* Sc4PdGa12 (space group Im-3m): r²SCAN bare conduction-electron plasma energy Ep 3.46 eV, lowest plasmon energy 14.64 eV, −ε′/ε″ (633 nm) 0.16, solar absorptivity of the opaque material 35 %, T_lum (film thickness 10 nm) 18 %, average interband ε₂ between 800 and 2500 nm 59
* Pd4GeSi3 (space group Pm): r²SCAN shear modulus G 62.8 GPa, Young modulus 166 GPa, Poisson ratio 0.32, mass density 8.00 g cm⁻³, bulk modulus under hydrostatic loading 154 GPa, universal anisotropy index A^U 1.1
* orthorhombic BaBi2Ta2O9 (space group Cmc21, orthorhombic): HSE06 calculated band gap Eg 3.7 eV
* monoclinic NiS2 (space group P21/c, monoclinic): r2SCAN+rVV10 net spin moment 0.0 μB/atom